Q: What does r2SCAN meta-GGA give for yttrium manganese sulfide (Y2MnS4) (space group Fd-3m) (at 300 K)?
A: The phonon thermal conductivity is 7.6 W/(m K), the lattice thermal conductivity κ_pure of isotopically pure material is 7.6 W/(m K), the κph with boundary scattering for 100 nm grains is 3.3 W/(m K), the lattice heat diffusivity is 4.8 mm²/s, the heat capacity at constant volume (Cv) is 1.57 MJ/(m³ K) and the heat-capacity-weighted anharmonic linewidth (% of frequency) is 1.5.

Q: What does r²SCAN+rVV10 give for cadmium zinc telluride (Cd3ZnTe4) (space group I-42m) (at 300 K)?
A: The lattice thermal conductivity along the a axis is 4.4 W/(m K), the κL along b is 4.4 W/(m K) and the κph ∥ c is 3.9 W/(m K).

Task: estimate the r²SCAN+rVV10 result for AlPSe (space group C2/m) (at 600 K).
Answer: lattice thermal conductivity along the a axis 1.2 W/(m K), κL along b 12 W/(m K) and κph ∥ c 3.5 W/(m K)

Q: What does r2SCAN meta-GGA give for NbPd2 (space group Immm) (at 600 K) (remark: metallic, and in good metals electrons carry most of the heat; by r2SCAN, their part is 59 W/(m K) at 300 K; the lattice part leaves out scattering by electrons, so may be too high)?
A: The lattice thermal conductivity along the a axis is 6.9 W/(m K), the κL along b is 5.9 W/(m K) and the κph ∥ c is 4.7 W/(m K).

Task: estimate the r2SCAN meta-GGA result for Mg2ZnO3 (space group Cc) (at 300 K).
Answer: phonon thermal conductivity 27 W/(m K), lattice thermal conductivity κ_pure of isotopically pure material 29 W/(m K), κph with boundary scattering for 100 nm grains 14 W/(m K), lattice heat diffusivity 10 mm²/s, heat capacity at constant volume (Cv) 2.62 MJ/(m³ K) and heat-capacity-weighted anharmonic linewidth (% of frequency) 0.68

Q: What does r2SCAN meta-GGA give for Ba2ZnS2F2 (space group P-4m2) (at 300 K)?
A: The phonon thermal conductivity is 3.6 W/(m K), the lattice thermal conductivity κ_pure of isotopically pure material is 3.6 W/(m K), the κph with boundary scattering for 100 nm grains is 2.5 W/(m K), the lattice heat diffusivity is 2.0 mm²/s, the heat capacity at constant volume (Cv) is 1.79 MJ/(m³ K) and the heat-capacity-weighted anharmonic linewidth (% of frequency) is 2.4.

Task: estimate the r²SCAN+U result for Ba3Fe2TeO9 (space group P63mc) (at 300 K).
Answer: lattice thermal conductivity along the a axis 2.6 W/(m K), κL along b 2.6 W/(m K) and κph ∥ c 2.6 W/(m K)

Q: What does r2SCAN meta-GGA give for AgTiTeO6 (space group C2/c) (at 600 K)?
A: The phonon thermal conductivity is 3.1 W/(m K), the lattice thermal conductivity κ_pure of isotopically pure material is 3.2 W/(m K), the κph with boundary scattering for 100 nm grains is 2.6 W/(m K), the lattice heat diffusivity is 1.0 mm²/s, the heat capacity at constant volume (Cv) is 3.07 MJ/(m³ K) and the heat-capacity-weighted anharmonic linewidth (% of frequency) is 3.6.